With HSE06, on the structure from r2SCAN+rVV10, we obtain for ZnAlON (P3m1) a high-frequency dielectric constant (HSE06) of 3.90.
With HSE06, on the structure from r2SCAN+rVV10, we obtain for B1 lead selenide a high-frequency dielectric constant (HSE06) of 16.61. As measured, it has an electronic permittivity of 22.9 (298 K).
Calculations on RbAsP2O7 (C2) with HSE06, on the structure from r2SCAN yield a high-frequency dielectric constant (HSE06) of 2.54.
With HSE06, on the structure from r2SCAN, we obtain for ilmenite-type LiNbO3 (R-3) a high-frequency dielectric constant (HSE06) of 3.95. As measured, LiNbO3 (R3c) has an electronic permittivity of 4.5 (single crystal, at 1060 nm, square of refractive index at 1.06 um).